the interface between Zr5Si3 and BeTe(001) was studied in r2SCAN meta-GGA, where its interfacial energy per unit area (γ_int) equals 0.65 J/m2.
Iridium incorporated on the titanium site (Ir_Ti) in amorphous Ti33.33O66.67 was studied in HSE06 hybrid DFT (remark: this method missed its lab check; a learned potential made the glass), where its σ of the vertical level E − E_V over sites, q = +1 → 0 equals 0.28 eV, its σ of the vertical level E − E_V over sites, q = 0 → +1 equals 0.10 eV, its σ of the vertical level E − E_V over sites, q = 0 → -1 equals 0.27 eV, its σ of the vertical level E − E_V over sites, q = -1 → 0 equals 0.17 eV, its σ of the vertical level E − E_V over sites, q = -2 → -1 equals 0.37 eV and its σ of the vertical level E − E_V over sites, q = -3 → -2 equals 0.24 eV.
RbLa2Br6 (space group C2/m) was studied in r2SCAN+rVV10, where its hole effective mass at 2 degrees from the crystallographic a direction equals 0.66 m₀, its hole effective mass along the b axis equals 2.2 m₀ and its hole effective mass at 2° from the normal to the ab plane equals 22 m₀.
Within r2SCAN+rVV10, GaSbSe5Sr2 (space group Cmc21) is found to have an absolute value of the nuclear quadrupole coupling constant of antimony of 132 MHz and a maximum antimony nuclear quadrupole resonance (NQR) frequency of 39.5 MHz.
Within r2SCAN with HSE06 band edges, a vacant silver site (Vac_Ag) in Ag2MgSSe3Si (space group Cm) (growth conditions giving the lowest defect formation energy) is found to have a ΔH_f (E_F = E_VBM + E_g/2) of -0.08 eV.
Within r2SCAN meta-GGA, a (331)-oriented GeIrTi surface (space group F-43m) is found to have a surface energy σ of 1.69 J/m2.
SrNi3In2 (space group P6/mmm) was studied in r2SCAN meta-GGA (remark: metallic, and in good metals electrons carry most of the heat), where its K/μ equals 1.85, its speed of sound (longitudinal) equals 4.61 km/s, its transverse wave speed c_T equals 2.59 km/s, its Debye-averaged speed of sound equals 2.88 km/s, its Debye temperature θ_D equals 324 K and its minimal lattice thermal conductivity (k_min) equals 0.78 W/(m·K).
CuOY3 (space group Cmcm) was studied in r2SCAN meta-GGA, where its average QTAIM atomic volume of Y equals 18.5 Å³, its average QTAIM atomic volume of Cu equals 31.3 Å³ and its average QTAIM atomic volume of O equals 14.0 Å³.
Within r2SCAN+rVV10, Gd2SbI2 (space group P-3m1) is found to have an imaginary part of the dielectric constant due to interband transitions at 3 eV of 3.1 and an imaginary part of the dielectric constant due to interband transitions at 5 eV of 6.8.
Mn2CrO4 (space group C2/c) was studied in r2SCAN+U shifted to the HSE06 gap, where its calculated absorption threshold measured from the band-gap energy equals 0.09 eV, its threshold energy for direct absorption of 10 per micrometer equals 3.52 eV, its direct optical absorption coefficient α at λ = 589 nm equals 0.00 per μm and its photovoltaic efficiency limit of a 0.5 μm film from direct optical transitions equals 7.9 %.
A tellurium antisite on the cadmium site (Te_Cd) in ordered Cd0.5Zn0.5Te (space group P-4m2) was studied in HSE06 hybrid DFT (remark: further charges may be stable), where its transition level ε(2+/+) measured from the VBM equals 0.16 eV, its transition level ε(2+/+) measured down from the CBM equals 1.66 eV, its transition level ε(+/0) measured from the VBM equals 0.41 eV, its transition level ε(+/0) measured down from the CBM equals 1.41 eV, its transition level ε(0/2-) measured from the VBM equals 1.47 eV and its transition level ε(0/2-) measured down from the CBM equals 0.35 eV.
amorphous 21.2In2O3·32.7ZnO·31.5SnO2·14.5HfO2 was studied in r2SCAN with HSE06's shift (remark: a learned potential made the glass), where its real part of the refractive index at 633 nm equals 2.087.
Within r2SCAN+rVV10, C9H16ClCuNO8 (space group P-1) is found to have a G of 7.2 GPa, a Young's modulus E of 19.5 GPa, a ν of 0.36, a D_calc of 1.78 g/cm3, a bulk modulus −V(∂P/∂V) of 20.3 GPa and a universal elastic anisotropy index of 2.9.
Within r2SCAN meta-GGA, a (001)-oriented NdPd2Si2 surface (space group I4/mmm) (top layer Nd, then Si and, on the other side, top layer Si, then 2 Pd) is found to have an average surface energy of the two slab faces of 1.66 J/m2 and a half the trace of the mean surface stress tensor (tensile positive) of 0.4 N/m.
As4Ga2In3Sb (space group R3m) was studied in DFT (PBEsol), where its G_VRH equals 27.65 GPa, its Young's modulus E in the Hill approximation equals 71.08 GPa, its C11 equals 94.83 GPa, its C12 equals 36.05 GPa, its C13 equals 31.29 GPa and its C33 equals 110.6 GPa.
Within r2SCAN+rVV10, the interface between Bi(0001) and HfO2(110) (polar orthorhombic hafnia type) (remark: this method failed a lab check: a work of adhesion's change between two substrates) is found to have a reversible work per unit area to separate the interface into two free surfaces of 0.56 J/m2, a W_ad (capped at 2γ_metal) of 0.56 J/m2 and a Young contact angle θ_Y of 38 deg.